At the PBEsol+DMFT level, Sc3PdNi2 (P4/mmm) shows an electronic heat capacity coefficient γ of 9.276 mJ/(mol K²).